{"formula": "GaSiTe3", "sg": "P-31m", "case": "at 300 K", "xc": "r²SCAN+rVV10", "third-order anharmonic force in classically sampled thermal configurations as a percent of the harmonic force": 19, "percentage of the inverse lifetime of heat-carrying phonons due to four-phonon collisions": 7, "coherence contribution to lattice thermal conductivity in percent": 11}
{"formula": "monoclinic Ca2AlGeP", "sg": "P21/m", "case": "at 300 K", "xc": "r2SCAN", "third-order anharmonic force in classically sampled thermal configurations as a percent of the harmonic force": 19, "percentage of the inverse lifetime of heat-carrying phonons due to four-phonon collisions": 16, "coherence contribution to lattice thermal conductivity in percent": 9}
{"formula": "Mo2TeSeS2", "sg": "P3m1", "case": "at 300 K", "xc": "r²SCAN+rVV10", "third-order anharmonic force in classically sampled thermal configurations as a percent of the harmonic force": 13, "percentage of the inverse lifetime of heat-carrying phonons due to four-phonon collisions": 2, "coherence contribution to lattice thermal conductivity in percent": 0.00}
{"formula": "monoclinic YScW2N6", "sg": "C2/c", "case": "at 300 K", "xc": "r2SCAN", "third-order anharmonic force in classically sampled thermal configurations as a percent of the harmonic force": 13, "percentage of the inverse lifetime of heat-carrying phonons due to four-phonon collisions": 4, "coherence contribution to lattice thermal conductivity in percent": 4}
{"formula": "monoclinic LaYS3", "sg": "P21/m", "case": "at 300 K", "xc": "r2SCAN", "third-order anharmonic force in classically sampled thermal configurations as a percent of the harmonic force": 16, "percentage of the inverse lifetime of heat-carrying phonons due to four-phonon collisions": 10, "coherence contribution to lattice thermal conductivity in percent": 19}
{"formula": "hexagonal RbZnF3", "case": "at 300 K", "xc": "r2SCAN", "third-order anharmonic force in classically sampled thermal configurations as a percent of the harmonic force": 26, "percentage of the inverse lifetime of heat-carrying phonons due to four-phonon collisions": 11, "coherence contribution to lattice thermal conductivity in percent": 26}
{"formula": "tetragonal Nb2RuPtSn2", "sg": "I-42d", "case": "at 600 K", "xc": "r2SCAN", "third-order anharmonic force in classically sampled thermal configurations as a percent of the harmonic force": 18, "percentage of the inverse lifetime of heat-carrying phonons due to four-phonon collisions": 6, "coherence contribution to lattice thermal conductivity in percent": 5}
{"formula": "triclinic Ca3Cr3N5", "sg": "P-1", "case": "at 600 K", "xc": "r2SCAN", "third-order anharmonic force in classically sampled thermal configurations as a percent of the harmonic force": 25, "percentage of the inverse lifetime of heat-carrying phonons due to four-phonon collisions": 14, "coherence contribution to lattice thermal conductivity in percent": 39}
{"formula": "orthorhombic CaBiGaB2O7", "sg": "Cmm2", "case": "at 600 K", "xc": "r2SCAN", "third-order anharmonic force in classically sampled thermal configurations as a percent of the harmonic force": 18, "percentage of the inverse lifetime of heat-carrying phonons due to four-phonon collisions": 22, "coherence contribution to lattice thermal conductivity in percent": 52}
{"formula": "monoclinic CaNb2O3(PO4)2", "sg": "C2/c", "case": "at 600 K", "xc": "r2SCAN", "third-order anharmonic force in classically sampled thermal configurations as a percent of the harmonic force": 19, "percentage of the inverse lifetime of heat-carrying phonons due to four-phonon collisions": 23, "coherence contribution to lattice thermal conductivity in percent": 49}
{"formula": "tetragonal KCoO2", "sg": "P4/nmm", "case": "at 600 K", "xc": "r²SCAN+U", "third-order anharmonic force in classically sampled thermal configurations as a percent of the harmonic force": 28, "percentage of the inverse lifetime of heat-carrying phonons due to four-phonon collisions": 20, "coherence contribution to lattice thermal conductivity in percent": 8}
{"formula": "monoclinic K2Ni3F8", "sg": "C2/m", "case": "at 300 K", "xc": "r²SCAN+U", "third-order anharmonic force in classically sampled thermal configurations as a percent of the harmonic force": 24, "percentage of the inverse lifetime of heat-carrying phonons due to four-phonon collisions": 9, "coherence contribution to lattice thermal conductivity in percent": 9}
{"formula": "rhombohedral ScCrS3", "sg": "R-3", "case": "at 300 K", "xc": "r2SCAN", "third-order anharmonic force in classically sampled thermal configurations as a percent of the harmonic force": 17, "percentage of the inverse lifetime of heat-carrying phonons due to four-phonon collisions": 4, "coherence contribution to lattice thermal conductivity in percent": 2}
{"formula": "tetragonal MgBeTe2", "sg": "I-42d", "case": "at 300 K", "xc": "r²SCAN+rVV10", "third-order anharmonic force in classically sampled thermal configurations as a percent of the harmonic force": 20, "percentage of the inverse lifetime of heat-carrying phonons due to four-phonon collisions": 13, "coherence contribution to lattice thermal conductivity in percent": 1}
{"formula": "NbO2", "sg": "C2/m", "case": "at 600 K", "xc": "r2SCAN", "third-order anharmonic force in classically sampled thermal configurations as a percent of the harmonic force": 22, "percentage of the inverse lifetime of heat-carrying phonons due to four-phonon collisions": 9, "coherence contribution to lattice thermal conductivity in percent": 8}
{"formula": "monoclinic MgZn2(AsO4)2", "sg": "P21/c", "case": "at 300 K", "xc": "r2SCAN", "third-order anharmonic force in classically sampled thermal configurations as a percent of the harmonic force": 15, "percentage of the inverse lifetime of heat-carrying phonons due to four-phonon collisions": 15, "coherence contribution to lattice thermal conductivity in percent": 18}
{"formula": "α-NaFeO2-type KBiSe2", "case": "at 300 K", "xc": "r²SCAN+rVV10", "third-order anharmonic force in classically sampled thermal configurations as a percent of the harmonic force": 23, "percentage of the inverse lifetime of heat-carrying phonons due to four-phonon collisions": 10, "coherence contribution to lattice thermal conductivity in percent": 12}
{"formula": "trigonal NiSnTeO6", "sg": "P-31c", "case": "at 600 K", "xc": "r²SCAN+U", "third-order anharmonic force in classically sampled thermal configurations as a percent of the harmonic force": 18, "percentage of the inverse lifetime of heat-carrying phonons due to four-phonon collisions": 5, "coherence contribution to lattice thermal conductivity in percent": 5}
{"formula": "orthorhombic BaHfS3", "sg": "Pnma", "case": "at 300 K", "xc": "r2SCAN", "third-order anharmonic force in classically sampled thermal configurations as a percent of the harmonic force": 18, "percentage of the inverse lifetime of heat-carrying phonons due to four-phonon collisions": 9, "coherence contribution to lattice thermal conductivity in percent": 17}
{"formula": "monoclinic BaNi2S4", "sg": "P21/m", "case": "at 300 K", "xc": "r2SCAN", "third-order anharmonic force in classically sampled thermal configurations as a percent of the harmonic force": 17, "percentage of the inverse lifetime of heat-carrying phonons due to four-phonon collisions": 5, "coherence contribution to lattice thermal conductivity in percent": 3}
{"formula": "orthorhombic LaPS", "sg": "Pnma", "case": "at 300 K", "xc": "r2SCAN", "third-order anharmonic force in classically sampled thermal configurations as a percent of the harmonic force": 17, "percentage of the inverse lifetime of heat-carrying phonons due to four-phonon collisions": 4, "coherence contribution to lattice thermal conductivity in percent": 2}
{"formula": "γ-Na2BeF4", "sg": "Pnma", "case": "at 300 K", "xc": "r2SCAN", "third-order anharmonic force in classically sampled thermal configurations as a percent of the harmonic force": 21, "percentage of the inverse lifetime of heat-carrying phonons due to four-phonon collisions": 13, "coherence contribution to lattice thermal conductivity in percent": 19}
{"formula": "Cu3Mg(OH)6Cl2", "sg": "P-3m1", "case": "at 300 K", "xc": "r²SCAN+rVV10", "third-order anharmonic force in classically sampled thermal configurations as a percent of the harmonic force": 19}
{"formula": "rhombohedral Tb7MnI12", "sg": "R-3", "case": "at 300 K", "xc": "r²SCAN+rVV10", "third-order anharmonic force in classically sampled thermal configurations as a percent of the harmonic force": 21, "percentage of the inverse lifetime of heat-carrying phonons due to four-phonon collisions": 8, "coherence contribution to lattice thermal conductivity in percent": 13}